Calculated properties

Crystal; Space group; System; Theory; Remark; Result
I4/mmm SrO2(001) covered by P42/mnm MgF2(100); -; -; r²SCAN+rVV10 with HSE06 band edges; -; "VBM of the film relative to the substrate -5.40 eV; CBM of the film relative to the substrate -0.48 eV"
trigonal BaMg2Bi2; P-3m1; oxygen-on-bismuth substitution, Δμ at the growth limit of lowest defect ΔH_f; r²SCAN+rVV10 with HSE06 band edges; -; "defect formation energy at the valence band maximum (q = +1) 2.29 eV; defect formation energy at the valence band maximum (q = 0) 2.81 eV; defect formation energy at the valence band maximum (q = -1) 3.73 eV"
SrSiF; R-3m; -; r²SCAN; -; "G-modulus 42.2 GPa; Young's modulus E 104 GPa; Poisson's ratio 0.23; D_calc 3.60 g/cm^3; incompressibility K 65.1 GPa; universal anisotropy 0.06"
orthorhombic La2Mg4PdAg; Amm2; -; r²SCAN; -; V/N 24.6 Å³/atom
monoclinic Na2PaHfSe4; P2/m; -; HSE; -; calculated band-gap energy 0.00 eV
ZB gallium arsenide; -; antimony-on-arsenic substitution, Δμ at the growth limit of lowest defect ΔH_f; r²SCAN with HSE06 band edges; -; defect formation energy at the valence band maximum (q = 0) 0.25 eV
cubic W7Mo; Im-3m; -; r²SCAN; -; formation energy per atom 0.01 eV atom⁻¹
BaPtSi2P; I4mm; spin-orbit: if heavy; Eliashberg theory (on r²SCAN's linear response, with PBEsol's spin-orbit correction); -; "r2SCAN superconducting coherence length in the clean limit, including any spin-orbit correction 622 nm; electron–phonon coupling constant times mean square phonon energy (r2SCAN, including any spin–orbit correction) 281 meV²"
orthorhombic NiPt3Se4; Fmmm; -; HSE; doubtful: it includes the strain energy of another functional's geometry; formation energy per atom -0.51 eV atom⁻¹
I-42m Cu2ZnSiTe4(001) covered by F-43m CdSe(100); -; -; r²SCAN+rVV10 with HSE06 band edges; -; "VBM of the film relative to the substrate -0.54 eV; CBM of the film relative to the substrate -0.02 eV"
monoclinic RbLiSnSe2; C2/m; -; r²SCAN+rVV10; -; "Rb-site V_zz -2.07 ×10²¹ V/m²; electric field gradient asymmetry η at the rubidium nucleus 0.77; absolute value of the nuclear quadrupole coupling constant of rubidium 6.68 MHz; highest-frequency Rb NQR line 3.66 MHz; Li-site V_zz 0.039 ×10²¹ V/m²; electric field gradient asymmetry η at the lithium nucleus 0.29"
cubic Cd3ZnS4; P-43m; -; r²SCAN; -; V/N 23.8 Å³/atom